DFT results

When KMgCrO4F in Pna2_1 is calculated with r2SCAN, the unit cell volume (64 atoms) is 985.0 Å³. When NbO2 in C2/m is calculated with LDA, the cell volume (24 atoms) is 314.0 Å³. When Ti2TaNbGe4As4 in I4mm is calculated with PBEsol, the unit cell volume is 393.1 Å³ and the number of formula units Z is 2. We ran r2SCAN on Ag8Mg3Ga4RhF28 in P1 and found that its volume of the conventional unit cell is 576.0 Å³ and its number of atoms in the cell is 44.